DFT results

WMo<sub>3</sub> (space group P2/m) by DFT-r2SCAN => superconducting gap Δ 0.036 meV, London penetration length 29 nm, coherence length 3800 nm, electronic heat capacity coefficient renormalised by electron-phonon coupling 6.5 mJ/(K² mol of formula units), sum of the spin-up and spin-down DOS at the Fermi energy 0.50 per eV per atom, plasma frequency ω<sub>p</sub> 8.1 eV
NbV2Mo (space group P4/mmm) by DFT-r2SCAN => logarithmic volume derivative of the magnetic moment 10.9, bulk modulus (K) 187 GPa
AgIn(SO<sub>4</sub>)<sub>2</sub> (space group C2/m), native O interstitial (O<sub>i</sub>) by r²SCAN with HSE06 band edges (remark: further charges may be stable) => number of unpaired spins in charge state 0 2, number of unpaired spins in charge state -1 1, number of unpaired spins in charge state -2 0.00
Ni<sub>3</sub>Sn<sub>4</sub> (space group C2/m), at 5 GPa by DFT-PBEsol => lowest Γ-point phonon frequency excluding acoustic modes (imaginary reported as negative) 101.2 cm-1
Ba<sub>3</sub>Hf<sub>2</sub>VO<sub>9</sub> (space group C2/m) by r²SCAN+U => rms vibrational amplitude of barium along a single axis at T = 0 K 0.035 Å, rms vibrational amplitude of hafnium along a single axis at T = 0 K 0.026 Å, rms vibrational amplitude of vanadium along a single axis at T = 0 K 0.037 Å, rms vibrational amplitude of oxygen along a single axis at T = 0 K 0.058 Å
Tl3Pm2TmSe6 (space group C2/m, monoclinic) by r²SCAN+rVV10 shifted to the HSE06 gap => long-wavelength index of refraction 2.74, high-frequency dielectric constant 7.53, refractive index n (λ = 589 nm) 3.02, birefringence in the long-wavelength limit 0.068, double refraction for 589 nm light 0.088, direct absorption onset at α = 1 μm⁻¹ 2.71 eV
KIrSe<sub>2</sub> (space group R-3m) by rSCAN => calculated band gap 1.22 eV
Ba<sub>6</sub>PtRu<sub>2</sub>O<sub>12</sub>Cl<sub>2</sub> (space group P-3m1) by r²SCAN with spin–orbit coupling => orbital moment μ<sub>L</sub> of Pt for spins parallel to the a axis -0.006 Bohr magnetons
BaCaPd<sub>2</sub> (space group R-3m) by DFT-r2SCAN => principal component of the electric field gradient at the barium site -4.84 ×10²¹ V/m², EFG asymmetry (Ba) 0.00, magnitude of the Ba quadrupole coupling constant 27.6 MHz, max. NQR freq. (Ba) 13.8 MHz, principal component of the electric field gradient at the calcium site 4.79 ×10²¹ V/m², EFG asymmetry (Ca) 0.00
trirutile-type Li<sub>2</sub>MoF<sub>6</sub> by r²SCAN+U => principal component of the electric field gradient at the lithium site -0.055 ×10²¹ V/m², EFG asymmetry (Li) 0.03, magnitude of the Li quadrupole coupling constant 0.053 MHz, max. NQR freq. (Li) 0.026 MHz, principal component of the electric field gradient at the molybdenum site -15.7 ×10²¹ V/m², EFG asymmetry (Mo) 0.08
ScIn2AlN4 (space group R3m), +1% biaxial strain in the (0001) plane by rev-vdW-DF2 => calculated minimum direct energy gap 1.692 eV
AlInN<sub>2</sub> (space group P-4m2) by DFT-r2SCAN => calculated minimum direct energy gap 1.537 eV; vs experimental value: Al0.5In0.5N (alloy, wurtzite, P63mc): optical gap 2.56 eV (film, sputtered on sapphire, degenerate n-type 10^20-10^21 cm-3, Burstein-Moss shifted)
K3(HF)2(HSO4)(SO4) (space group C2) by DFT-r2SCAN => electron polaron coupling constant α 4.98, electron-polaron binding energy E<sub>b</sub> 212 meV, electron-polaron mass m<sub>pol</sub> 2.1 m0, average longitudinal optical (LO) phonon energy 40 meV
Ag<sub>2</sub>In<sub>2</sub>SiSe<sub>6</sub> (space group Cc), hole-type charge carriers by r²SCAN with spin–orbit coupling (remark: The undoped crystal's own electrons and holes change the coefficient by 10 μV/K or more up to 10¹⁸ per cm³ at 900 K, and the second set's often at heavier doping and lower temperature too. Those values hang on the gap, and on giving electrons and holes the same relaxation time. r2SCAN usually makes a gap too narrow. HSE06 gives these bands a gap of 1.41 eV) => maximum power factor divided by relaxation time at 300 K 6.1 ×10¹⁰ W/(m K² s), maximum power factor divided by relaxation time at 600 K 15 ×10¹⁰ W/(m K² s), maximum power factor divided by relaxation time at 900 K 22 ×10¹⁰ W/(m K² s)
ZnNiGaO4 (space group C2/c) by DFT-HSE06 => maximum absolute site-projected moment within Ni spheres 0.90 Bohr magnetons, maximum absolute site-projected moment within O spheres 0.10 Bohr magnetons
ScAs (100)/SrTa<sub>2</sub>O<sub>6</sub> (100) by r²SCAN+rVV10 (remark: this method failed a lab check: work of separation) => interfacial work of separation 0.90 J/m2